Computed values

Crystal & Space group & Case & Functional & Remark & Result \\
\hline
Sr2La2Cr3MoO12 & C2/m & - & r2SCAN+U shifted to the HSE06 gap & - & theoretical blueshift of the absorption onset from the bandgap 0.87 eV; coefficient of direct absorption for 589 nm light 0.48 per μm; ideal solar cell efficiency for a 0.5 μm thick absorber with direct absorption only 11.2 % \\
Cs5CuBi2 & R-3m & - & r2SCAN+rVV10 & - & theoretical spin-orbit-corrected direct band-gap energy 1.09 eV \\
TlV$_3$O$_6$(SeO$_3$)$_2$ & P6$_3$ & temp. 300 K & r2SCAN+rVV10 & - & median group velocity v$_g$ of the heat carriers in the most thermally resistive direction 0.88 km/s \\
Ti$_2$NiAl$_3$ & P3m1 & - & MS-PBEl & - & formation energy per atom -0.2 eV per atom \\
Ge7Si9 & P1 & - & DFT (r2SCAN) & - & m$_h$* (17° from a) 0.27 m_e; hole mass m$_h$ at 18 degrees from [011] 0.28 m_e; hole mass m$_h$ at 3 degrees from [01$\bar{1}$] 0.29 m_e \\
V$_4$C$_2$AsS & P$\bar{6}$m2 & - & DFT (r2SCAN) & - & closest V–C contact distance 2.06 Å; closest V–S contact distance 2.43 Å; closest V–As contact distance 2.55 Å \\
AgHg$_2$AlS$_4$ & I$\bar{4}$2m & negative charge carriers (e⁻) & HSE06 + spin-orbit coupling & - & max. power factor/τ (T = 300 K) 1.6 ×10¹⁰ W/(m K² s); max. power factor/τ (T = 600 K) 4.5 ×10¹⁰ W/(m K² s); max. power factor/τ (T = 900 K) 8.0 ×10¹⁰ W/(m K² s) \\
Hf3ZrCo2 & Pmc21 & Ni substituting for Co (next to 5 Hf and 2 Zr), 1 in 8 & BEEF-vdW & - & energy of substitution -0.1 eV \\
Na2CaZrSi2O7F2 & P21/c & Mg on Na's site, site 4e at 0.11 0.07 0.12 & r2SCAN with HSE06 band edges & - & (+1/0) CTL above the VBM 5.91 eV; (+1/0) CTL below the CBM 0.83 eV \\
Y2ScPd3 & P-3m1 & - & DFT (r2SCAN) & - & formation energy per atom -0.9 eV per atom \\
C$_2$H$_6$N$_4$NaO$_4$P & C2/c & p-type transport & HSE06 + spin-orbit coupling & The holes are so heavy that they may hop rather than move in bands, which the calculation assumes & Seebeck coefficient α for a doping density of 1e+18/cm³ at 600 K 754 μV/K; Seebeck coefficient α for a doping density of 1e+19/cm³ at 600 K 555 μV/K; Seebeck coefficient α for a doping density of 1e+20/cm³ at 600 K 356 μV/K; Seebeck coefficient α for a doping density of 1e+21/cm³ at 600 K 150 μV/K \\
CsKAs & R$\bar{3}$m & temperature: 300 & Boltzmann equation in r2SCAN+rVV10 & - & mean phonon thermal conductivity κ$_{ph}$ at 300 K calculated using r2SCAN with van der Waals corrections 0.58 W/(m K); 300 K lattice thermal conductivity (LTC) in the lowest-κ direction from r2SCAN Boltzmann transport calculations 0.56 W/(m K); κ$_L$,max/κ$_L$,min at 300 K (r2SCAN, BTE) 1.06; mean relative spectral width of the phonon modes at 300 K from Boltzmann transport theory at the r²SCAN level 5.53 %; fractional contribution of intermode tunnelling to κ$_{ph}$ at T = 300 K from the phonon Boltzmann equation in r2SCAN 21.29 % \\
Tl2Ba2O5 & Pnma & - & r2SCAN shifted to the HSE06 gap & - & index of refraction along a at a wavelength of 589 nm 2.31; refractive index n along [010] at λ = 589 nm 2.43; n$_c$(589 nm) 2.32 \\
ZrCu$_2$Zn & F$\bar{4}$3m & - & DFT (r2SCAN) & - & average partial charge on zirconium by Bader partitioning 1.47 e; average partial charge on copper by Bader partitioning -0.52 e; average partial charge on zinc by Bader partitioning -0.43 e \\
LaHfSbO6 & P-31c & - & DFT (r2SCAN) & - & energy above hull (E$_{hull}$) 36 meV/atom; crystal binding energy relative to isolated atoms 6.27 eV per atom; theoretical density 6.85 g cm⁻³; heat of formation with spin-orbit effects included -2.946 eV per atom \\
AgCuAl2Se4 & I-42m & - & hybrid DFT (HSE06) & - & theoretical E$_g$^dir 1.76 eV; theoretical density 4.83 g cm⁻³; formation energy ΔE$_{cp}$ relative to the most competing phases 34 meV/atom \\
SbP5 & Cm & -1.5% biaxial strain in the (001) plane & r2SCAN+D3(BJ) & - & maximum first-shell bond length around antimony 2.898 Å; strain component in the direction normal to (001) 0.563 % \\
CsPuO$_4$ & P2$_1$/c & temperature: 300 & Boltzmann equation in PET-OMat, on a structure that the potential relaxed and DFT didn't & without scattering by spins & average lattice thermal conductivity at 300 K from the Boltzmann transport equation with a machine-learned potential 1.08 W/(m K); lattice thermal conductivity (LTC) along the highest-LTC direction, MLFF-based BTE, 300 K 1.50 W/(m K); LTC in the most thermally resistive direction at 300 K from the phonon Boltzmann equation with MLIP force constants 0.34 W/(m K); κ$_L$,max/κ$_L$,min at 300 K (MLIP, BTE) 4.42; average isotopically pure lattice thermal conductivity at 300 K (BTE, machine-learning potential) 1.08 W/(m K); a-axis lattice thermal conductivity at 300 K (BTE, machine-learned potential) 0.34 W/(m K) \\
Nb2AsP & Pmn21 & (120) surface & DFT (PBEsol) & - & γ$_{surf}$ 1.9 J m-2 \\
Ba2NiTe4O10Cl2 & P-1 & - & r2SCAN+U & - & valence-band separation E$_{v1}$ − E$_{v2}$ within the VBM spin channel 0.13 eV \\
PdPt$_2$Ag & R$\bar{3}$m & - & DFT (r2SCAN) & - & η$_Q$(Pd) 0.00; EFG tensor eigenvalue V$_{zz}$ for Ag -4.33 ×10²¹ V/m²; η$_Q$(Ag) 0.00 \\
In0.3125Ga0.6875N/In0.1875Ga0.8125N on ZnO(0001) & - & - & HSE06 + spin-orbit coupling & - & conduction-band edge of In$_{0.1875}$Ga$_{0.8125}$N above that of In$_{0.3125}$Ga$_{0.6875}$N 0.282 eV; theoretical band gap E$_g$ of In$_{0.3125}$Ga$_{0.6875}$N 1.98 eV; theoretical band gap E$_g$ of In$_{0.1875}$Ga$_{0.8125}$N 2.40 eV \\
ordered Ba$_2$Sr$_{0.75}$Ca$_{0.25}$WO$_6$ & P$\bar{1}$ & - & DFT (r2SCAN) & - & energy above hull (E$_{hull}$) 3 meV/atom; crystal binding energy relative to isolated atoms 6.11 eV per atom; theoretical density 6.71 g cm⁻³; heat of formation with spin-orbit effects included -3.006 eV per atom \\
MoIrSi & Pnma & - & DFT (r2SCAN) & - & DOS(E$_F$) (with SOC) 0.29 per eV per atom \\